First-principles data

formula & symmetry & case & functional & result \\
\hline
Hf-Ti-Fe compound HfTiFe$_{2}$ & P4/mmm, No. 123 & Mössbauer signal from 57Fe nuclei & DFT (r2SCAN) & Fe IS vs. α-Fe -0.21 mm/s; Mössbauer quadrupole splitting of iron -0.01 mm/s \\
WFeSi (tungsten iron silicide) & F$\bar{4}$3m, No. 216 & Mössbauer signal from 57Fe nuclei & DFT (r2SCAN) & Fe IS vs. α-Fe -0.39 mm/s; Mössbauer quadrupole splitting of iron 0.00 mm/s \\
C$_{22}$H$_{30}$FeO$_{4}$ & P$\bar{1}$, No. 2 & Mössbauer signal from 57Fe nuclei & r2SCAN+rVV10 & Fe IS vs. α-Fe 0.42 mm/s; Mössbauer quadrupole splitting of iron 2.05 mm/s; electric field gradient V$_{zz}$ at Fe 12.3 ×10²¹ V/m²; EFG asymmetry parameter η at the Fe site 0.02 \\